Formula	Space group	Method	Remark	Result
cubic perovskite NbRbO3	-	hybrid DFT (HSE06)	-	conventional cell volume 65.10 Å³; number of atoms in the cell 5
ZnCd3SSe3	Amm2, #38	B3PW91	-	conventional cell volume (16 atoms) 427.7 Å³
C22H24O8	P-1, #2	r2SCAN+rVV10	-	conventional cell volume 463.3 Å³; number of atoms in the cell 54
Cd3RhK	Imma, #74	DFT (r2SCAN)	-	conventional cell volume 554.4 Å³; number of formula units Z 4; volume per atom 27.72 Å³
A15 W3Si	Pm-3n, #223	DFT (r2SCAN)	-	conventional cell volume 118.6 Å³; number of atoms in the cell 8
Mo3Ir2Ni	Amm2	MACE-MPA-0 (machine-learned potential)	-	conventional cell volume 171.8 Å³; number of formula units Z 2
NaAsP2S6	P1, #1	DFT (r2SCAN)	-	conventional cell volume 241.1 Å³; number of atoms in the cell 10
GaNiZr	P-62m, #189	DFT (r2SCAN)	-	conventional cell volume (9 atoms) 139.9 Å³
PbMg2Ca	P4/mmm, #123	DFT (r2SCAN)	-	conventional cell volume (4 atoms) 111.2 Å³; volume per atom 27.80 Å³
CeGd4N5	I4/m	DFT (r2SCAN)	-	conventional cell volume (20 atoms) 310.4 Å³
In2Ir2B	Immm, #71	hybrid DFT (HSE06)	-	conventional cell volume 157.9 Å³; number of atoms in the cell 10; volume per atom 15.79 Å³
AlAuV2	I4/mmm, #139	DFT (r2SCAN)	-	conventional cell volume 114.8 Å³; number of atoms in the cell 8; volume per atom 14.36 Å³
C18H4Cl4N4S4	P-1, #2	rVV10	doubtful: the cell isn't fully relaxed	conventional cell volume (Z = 1) 455.5 Å³
Sn3MgO4	P4mm, #99	optB88-vdW	-	conventional cell volume 148.0 Å³; number of atoms in the cell 8; volume per atom 18.50 Å³
antiperovskite Sr3SnO	Pm-3m	DFT (PBEsol)	-	conventional cell volume (Z = 1) 132.6 Å³; volume per atom 26.52 Å³
SnSiO4	Cmmm, #65	PET-OMAD-S+D3(BJ) (machine-learned potential)	-	conventional cell volume (12 atoms) 117.7 Å³